We ran DFT (PBE) on IrLu2H3I2 in P3m1, no. 156 and found that its density is 7.63 g cm⁻³, its E_hull (compound itself excluded from the hull) is 78 meV atom⁻¹, its E_coh is 3.90 eV atom⁻¹ and its density of states at the Fermi energy is 0.17 per eV per atom.